Q: What does TM give for PtSO4 (space group No. 82)?
A: The volume of the conventional unit cell is 143.0 Å³ and the number of formula units Z is 2.

Q: What does WC give for gamma AlTi?
A: The conventional cell volume (2 atoms) is 31.55 Å³ and the volume per atom is 15.77 Å³.

Q: What does GGA-PBEsol give for PbCoGe (space group No. 216)?
A: The conventional cell volume is 218.9 Å³ and the number of atoms in the cell is 12.

Q: What does r²SCAN give for Zn3Ir3U3H2 (space group No. 189)?
A: The cell volume V is 179.4 Å³ and the number of formula units Z is 1.